Within r2SCAN, KSrNbBiO<sub>6</sub> (space group No. 216) is found to have a unit-cell volume of 581.9 Å³, a number of atoms in the cell of 40 and a volume per atom of 14.55 Å³.
RuCo<sub>2</sub>Si<sub>6</sub> (space group No. 164) was studied in PBE, where its unit-cell volume (9 atoms) equals 122.1 Å³ and its volume per atom equals 13.57 Å³.
inverse perovskite Sc<sub>3</sub>AlC was studied in HISS, where its unit-cell volume equals 90.57 Å³, its number of atoms in the cell equals 5 and its volume per atom equals 18.11 Å³.
Within SevenNet-l3i5 (machine-learned potential), RbF<sub>2</sub> (space group No. 139) is found to have a unit-cell volume (6 atoms) of 120.4 Å³ and a volume per atom of 20.06 Å³.
AuIn<sub>2</sub> (space group No. 225) was studied in r2SCAN, where its unit-cell volume (Z = 4) equals 284.2 Å³.
Within r2SCAN, CdSc<sub>2</sub>O<sub>4</sub> (space group No. 63) is found to have a unit-cell volume (Z = 4) of 328.4 Å³ and a volume per atom of 11.73 Å³.
KNaMg<sub>2</sub>P<sub>2</sub> (space group No. 99) was studied in AM05, where its unit-cell volume equals 139.5 Å³ and its number of atoms in the cell equals 6.
NbV2WSi8 (space group Pmmm) was studied in PET-OMat-S (machine-learned potential), where its unit-cell volume equals 163.0 Å³ and its number of atoms in the cell equals 12.
PtS (space group No. 216) was studied in PET-OMat-S (machine-learned potential), where its unit-cell volume (8 atoms) equals 158.2 Å³ and its volume per atom equals 19.78 Å³.
Ca<sub>5</sub>Rh<sub>9</sub>Pb<sub>2</sub>B<sub>2</sub> (space group No. 187) was studied in r2SCAN, where its unit-cell volume equals 314.6 Å³ and its number of atoms in the cell equals 18.
Within r2SCANh, Nb<sub>2</sub>MoO<sub>8</sub> (space group No. 1) is found to have a unit-cell volume (11 atoms) of 153.6 Å³.
Within r2SCAN+rVV10, InAl<sub>4</sub>N<sub>5</sub> (space group No. 82) is found to have a unit-cell volume of 224.8 Å³, a number of formula units Z of 2 and a volume per atom of 11.24 Å³.
M'-LuTaO<sub>4</sub> (space group No. 13) was studied in r2SCAN, where its unit-cell volume (12 atoms) equals 143.5 Å³.
Within r2SCAN, ScPtIn (space group No. 189) is found to have a unit-cell volume of 174.7 Å³ and a number of formula units Z of 3.
Sc<sub>4</sub>BiTe<sub>3</sub> (space group No. 139) was studied in PBEsol, where its unit-cell volume equals 396.9 Å³ and its number of formula units Z equals 2.
SrHgO2 (space group R-3m) was studied in HSE06, where its unit-cell volume (hexagonal axes) equals 244.6 Å³ and its number of atoms in the cell equals 12.
LiBa2AlS4 (space group P21/m) was studied in r2SCAN+rVV10, where its unit-cell volume equals 393.6 Å³ and its number of atoms in the cell equals 16.
AuCuSn<sub>2</sub> (space group No. 164) was studied in PBEsol, where its unit-cell volume (4 atoms) equals 81.14 Å³.
sphalerite ZnSe was studied in PBE, where its unit-cell volume (8 atoms) equals 190.3 Å³.
Within r2SCAN, B20 RuGe (space group P213) is found to have a unit-cell volume of 114.4 Å³ and a number of atoms in the cell of 8.
Within rev-vdW-DF2, CaZn<sub>2</sub>P<sub>2</sub> (space group No. 164) is found to have a unit-cell volume (5 atoms) of 96.19 Å³.
CdMgZn<sub>2</sub>Se<sub>2</sub>Te<sub>2</sub> (space group No. 35) was studied in SevenNet-0+D3(BJ) (machine-learned potential), where its unit-cell volume equals 443.5 Å³ and its number of formula units Z equals 2.
Ca<sub>2</sub>NiPt<sub>3</sub>Sb<sub>4</sub> (space group No. 115) was studied in r2SCAN, where its unit-cell volume equals 221.0 Å³ and its number of atoms in the cell equals 10.
Ag<sub>2</sub>WS<sub>4</sub> (space group No. 121) was studied in r2SCAN, where its unit-cell volume equals 357.3 Å³ and its number of atoms in the cell equals 14.
Within HISS, HfZr<sub>3</sub>Cu<sub>2</sub> (space group No. 99) is found to have a unit-cell volume of 116.6 Å³, a number of atoms in the cell of 6 and a volume per atom of 19.44 Å³.
Hf3MoZr2C2N4 (space group Amm2) was studied in HSE06, where its unit-cell volume (24 atoms) equals 282.8 Å³.
Ta2W6NbMo (space group Amm2) was studied in PBEsol, where its unit-cell volume (20 atoms) equals 322.3 Å³.
Within r2SCAN+rVV10, LaPTe (space group P21/m) is found to have a unit-cell volume (6 atoms) of 164.3 Å³.
Within r2SCAN, Ti<sub>2</sub>N<sub>2</sub>O (space group No. 139) is found to have a unit-cell volume of 141.5 Å³ and a number of formula units Z of 2.
Within RPBE, RuIr<sub>2</sub>Si<sub>6</sub> (space group No. 139) is found to have a unit-cell volume of 282.0 Å³, a number of atoms in the cell of 18 and a volume per atom of 15.67 Å³.
Within r2SCAN+rVV10, CsBSe<sub>3</sub> (space group No. 14) is found to have a unit-cell volume (Z = 4) of 564.4 Å³ and a volume per atom of 28.22 Å³.
Within r2SCAN, SrPtZn<sub>2</sub>Si (space group No. 107) is found to have a unit-cell volume of 192.6 Å³ and a number of atoms in the cell of 10.